First-principles data

Formula & Functional & Electronic specific heat coefficient γ calculated with r2SCAN [mJ/(mol K²)] & lab value \\
\hline
AlNb$_2$C MAX phase & r²SCAN with the coupling to phonons & 4.95 & Sommerfeld coefficient = 6 mJ/(mol K²) (MAX phase, low-temperature heat capacity) \\